Computed values

Within PBEsol+DMFT, CoNiPt2 (space group P-6m2) is found to have a Sommerfeld constant of 75.92 mJ/(mol K²).

Within PBEsol+DMFT, PtNiIrAl3 (space group P4mm) is found to have a Sommerfeld constant of 4.278 mJ/(mol K²).

Within PBEsol+DMFT, FeRu2 (space group P21/m) is found to have a Sommerfeld constant of 16.791 mJ/(mol K²).

MgCu2WN4 (space group I-42m) (uniaxial [100] strain of +3%) was studied in PBEsol+DMFT, where its Sommerfeld constant equals 11.200 mJ/(mol K²).

Hf2Cr3Pt (space group R-3m) was studied in PBEsol+DMFT, where its Sommerfeld constant equals 21.492 mJ/(mol K²).

Within PBEsol+DMFT, Fe2Mn (space group C2/m) (+1.5% uniaxial strain along [010]) is found to have a Sommerfeld constant of 26.229 mJ/(mol K²).

HfZrV2Se8 (space group P2/m) (at p = 1 GPa) was studied in PBEsol+DMFT, where its Sommerfeld constant equals 52.14 mJ/(mol K²).

Within PBEsol+DMFT, the (110) surface plane of Pt3Ni7 (space group Pmm2) (slab thickness = 4.2 Å) is found to have a Sommerfeld constant of 204.4 mJ/(mol K²).